Formula & Symmetry & Theory & Result \\
\hline
Nb5Se4 & #87 & DFT-r2SCAN & volume of the conventional unit cell (18 atoms) 340.9 Å³ \\
Li5Pd & #189 & PET-MAD-S 1.6 (machine-learned potential) & conventional cell volume 95.82 Å³; number of formula units Z 1 \\
Cs2KRbTe6 & #8 & PET-OMAD-S (machine-learned potential) & volume of the unit cell 806.9 Å³; number of formula units Z 2 \\
LuRhSn & #189 & DFT-r2SCAN & unit cell volume (9 atoms) 180.1 Å³; volume per atom 20.01 Å³ \\
RbNa2Au3Sb2 & #166 & SevenNet-l3i5+D3(BJ) (machine-learned potential) & unit cell volume (hexagonal axes) 630.7 Å³; number of formula units Z 3 \\
Li2Si3GeAs6 & #1 & PET-MAD-S 1.6 (machine-learned potential) & volume of the unit cell (12 atoms) 263.4 Å³; volume per atom 21.95 Å³ \\
PdPtGe & #129 & DFT-PBEsol & cell volume 93.44 Å³; number of atoms in the cell 6 \\
Sn2Ge2STe3 & #160 & DFT-r2SCAN & cell volume (hexagonal axes) 687.9 Å³; number of atoms in the cell 24 \\